Calculated properties

SrCaZnP$_{2}$ (Cmc2$_{1}$), H at an interstitial site (H$_{i}$), Δμ at the growth limit of lowest defect ΔH$_{f}$ by r2SCAN with HSE06 band edges => defect formation energy with E$_{F}$ halfway between the VBM and CBM 1.14 eV
CuPt-type In$_{0.5}$Ga$_{0.5}$P, P vacancy (VP), Wyckoff 3a (0, 0, 0.62), at the chemical potential limit that most favors the defect by r2SCAN with HSE06 band edges => defect formation energy with E$_{F}$ halfway between the VBM and CBM 1.53 eV
B3 ZnO, S substituting for O (SO), Δμ at the growth limit of lowest defect ΔH$_{f}$ by r2SCAN with HSE06 band edges (remark: further charges may be stable) => defect formation energy with E$_{F}$ halfway between the VBM and CBM 1.05 eV
Cu$_{2}$CdSnTe$_{2}$S$_{2}$ (Fmm2), Al substituting for Sn (AlSn), Δμ at the growth limit of lowest defect ΔH$_{f}$ by r2SCAN+rVV10 with HSE06 band edges => defect formation energy with E$_{F}$ halfway between the VBM and CBM 0.76 eV
Ag$_{2}$MgSnS$_{4}$ (I$\bar{4}$), Sb substituting for Sn (SbSn), Δμ at the growth limit of lowest defect ΔH$_{f}$ by r2SCAN with HSE06 band edges => defect formation energy with E$_{F}$ halfway between the VBM and CBM 0.70 eV
LaTa$_{3}$O$_{9}$ (C2/m), Ta vacancy (VTa), 4i site at (0.42, 0, 0.26), under the growth conditions most favorable for the defect by r2SCAN with HSE06 band edges (remark: further charges may be stable) => defect formation energy with E$_{F}$ halfway between the VBM and CBM 6.12 eV
chalcopyrite ZnSnP$_{2}$, P-on-Zn antisite defect (PZn), Δμ at the growth limit of lowest defect ΔH$_{f}$ by r2SCAN with HSE06 band edges => defect formation energy with E$_{F}$ halfway between the VBM and CBM 2.16 eV
Sr2CuO2Br (R-3m), N on O's site, in the growth that favours it most by r2SCAN with HSE06 band edges => defect formation energy with E$_{F}$ halfway between the VBM and CBM 3.59 eV